N(Se) in ordered Mg0.25Cd0.25Zn0.5Se (I-42m, No. 121) was studied in r2SCAN+rVV10 with HSE06 band edges (remark: further charges may be stable), where its charge-state transition level (0/−) referenced to the VBM equals 0.34 eV and its charge-state transition level (0/−) under the CBM equals 2.09 eV. Within HSE06, K4InI5 (potassium indium iodide) (I4/mmm, No. 139) is found to have a theoretical energy gap of 2.48 eV. Within HSE06 with spin–orbit coupling, ordered AgInSe1.5S0.5 (C2, No. 5) is found to have an undoped Seebeck coefficient along the best-conducting direction at 600 K of -606 μV/K, an undoped Seebeck coefficient along the best-conducting direction at 900 K of -443 μV/K, a thermoelectric power of the undoped crystal along its second-best conducting axis at 600 K of -735 μV/K, a thermoelectric power of the undoped crystal along its second-best conducting axis at 900 K of -494 μV/K, an undoped Seebeck coefficient along the third-best conducting direction at 600 K of -795 μV/K and an undoped Seebeck coefficient along the third-best conducting direction at 900 K of -529 μV/K. Within r²SCAN, Sc3HfN4 (scandium hafnium nitride) (C2/m, No. 12) is found to have a modulus of elasticity in shear of 180 GPa and a tensile modulus of 428 GPa. Within r²SCAN, Ba2Mg6In3 (P-62m) is found to have a volume-normalised absorption cross-section of a small spherical particle in water over 400–700 nm of 20 μm²/μm³ and a volume-normalised absorption cross-section of a small spherical particle in water over 700–1350 nm of 7.1 μm²/μm³. Within GW (G0W0 from r2SCAN), Mg2Be2ON2 (R-3m) is found to have a theoretical energy gap of 6.49 eV. Within r2SCAN+rVV10, GdBi17Te17Se18S (Cm, No. 8) is found to have a V/N of 32.2 Å3/atom. AgNpO4 (silver neptunium oxide) (P2_1/c, No. 14) was studied in r²SCAN, where its EFG V_zz (Ag) equals 8.76 ×10²¹ V/m² and its silver electric field gradient (EFG) asymmetry parameter equals 0.25. Within LDA, TaW2CN2 (C2, No. 5) (pressure: 5 GPa) is found to have a density of states within about 0.2 eV of the Fermi energy of 0.308 states/eV per atom. Within r²SCAN, Ba3Ga2GeSi (Imm2, No. 44) is found to have a barium 5d density of states at the Fermi energy per eV per barium atom of 0.49, a gallium 4s density of states at the Fermi energy per eV per gallium atom of 0.030, a gallium 4p density of states at the Fermi energy per eV per gallium atom of 0.22, a germanium 4s density of states at the Fermi energy per eV per germanium atom of 0.005, a germanium 4p density of states at the Fermi energy per eV per germanium atom of 0.14 and a silicon 3p density of states at the Fermi energy per eV per silicon atom of 0.15. ZnGa2GeN4 (Pmn2_1, No. 31) was studied in r2SCAN with independent particles and HSE06's gap, where absorption reaches 1 per μm, where its absorption onset (α = 1 μm⁻¹) equals 3.44 eV. ordered Ta1.5Nb1.5In (I4mm, No. 107) was studied in optB88-vdW, where its E_f equals 0.04 eV atom⁻¹. The (112) surface of D022 NbPd3 (I4/mmm) (ending in NbPd3 over NbPd3) was studied in r²SCAN, where its vertical relaxation of surface palladium (negative towards the centre of the slab) equals 0.01 Å and its vertical relaxation of surface niobium (negative towards the centre of the slab) equals -0.18 Å. Within r2SCAN with HSE06 band edges, O on N's site in w-BN (P63mc) is found to have a free-to-bound emission linewidth at 300 K (hole capture in charge state -1) of 1.13 eV. the Sc-Zr-Zn compound ScZr12Zn3 (P4/mmm, No. 123) was studied in r²SCAN, where its EFG V_zz (Sc) equals -1.07 ×10²¹ V/m², its scandium electric field gradient (EFG) asymmetry parameter equals 0.00, its magnitude of C_Q(Sc) equals 5.69 MHz and its max. NQR freq. (Sc) equals 1.22 MHz. NaSrAs (sodium strontium arsenide) (P-62m, No. 189) was studied in r2SCAN+rVV10 shifted to the HSE06 gap, where its ordinary index n_o at 589 nm (E ⊥ c) equals 3.33 and its refractive index at 589 nm for light polarized along c equals 3.32.